First-principles data

Q: What does r²SCAN give for Ag2Zn(CO3)2 (R-3)?
A: The static dielectric constant κ is 11.0.

Q: What does PBEsol give for NaMg2AlS4 (I-42m) (-1.2% equibiaxial strain in (100))?
A: The static dielectric constant κ is 6.9.